Calculated properties

GGA-PBEsol gives BaCoRhAsP (C222, #21) (superlattice with 1/1 periodicity) an average DOS within approximately ±0.4 eV of the Fermi level of 0.760 states/eV per atom.
r²SCAN predicts that a neutral silver-on-rhodium antisite defect in Rh2AgSe4 (I41/amd, #141) (28-atom host supercell) has an average DOS within approximately ±0.4 eV of the Fermi level of 0.537 states/eV per atom.
LDA gives indium-site cadmium (12-fold site) in Ag7Cu2In3 (Pm, #6) (1/9 substitution) an average DOS within approximately ±0.4 eV of the Fermi level of 0.298 states/eV per atom.
optB88-vdW gives Ca2TiIr3 (P63/mmc, #194) an average DOS within approximately ±0.4 eV of the Fermi level of 0.682 states/eV per atom.
AM05 gives Mn3CuPtNi7 (Pmmm) an average DOS within approximately ±0.4 eV of the Fermi level of 1.073 states/eV per atom, a spin polarisation near the Fermi level of 17.48 % and a largest on-site spin moment of 3.229 μB.
HSE06 gives a neutral vacancy on the palladium sublattice in PdCuZn2 (P4/mmm, #123) (32-atom host supercell) an average DOS within approximately ±0.4 eV of the Fermi level of 0.257 states/eV per atom.
GGA-PBEsol gives nickel-site platinum (6-fold site) in La7Ni16 (Fmm2, #42) (1/32 substitution) an average DOS within approximately ±0.4 eV of the Fermi level of 0.637 states/eV per atom.
SCAN predicts that Al3InGa2Te6 (Cm, #8) has an average DOS within approximately ±0.4 eV of the Fermi level of 0.331 states/eV per atom.